Simulation summary

Calculations on C13H10Cl2N2O [C2/c, no. 15] with r2SCAN+rVV10 yield a unit-cell volume of 1178 Å³ and a number of atoms in the cell of 112.

Calculations on Rb2SnBrI3 [I4mm, no. 107] with DFT-PBEsol yield a volume of the conventional unit cell (14 atoms) of 666.0 Å³.

Calculations on LiS [P-6m2] with DFT (LDA) yield a unit cell volume (4 atoms) of 62.92 Å³.

With GFN1-xTB (tight binding), we obtain for HfSi4C5 [R3m, no. 160] a conventional cell volume (hexagonal axes, Z = 3) of 367.9 Å³ and a volume per atom of 12.26 Å³.

Calculations on Cu2GeSeS2 [Imm2, no. 44] with r2SCAN+rVV10 yield a conventional cell volume (12 atoms) of 229.0 Å³.

With MACE-MPA-0 (machine-learned potential), we obtain for CuAu-I ordered InGaAs2 [P-4m2, no. 115] a unit cell volume (4 atoms) of 107.1 Å³ and a volume per atom of 26.78 Å³.

With DFT-r2SCAN, we obtain for FeCu [P4/mmm, no. 123] a unit-cell volume (2 atoms) of 23.60 Å³.

Calculations on CdZn3STe3 [Amm2, no. 38] with DFT-r2SCAN yield a cell volume of 443.2 Å³, a number of formula units Z of 2 and a volume per atom of 27.70 Å³.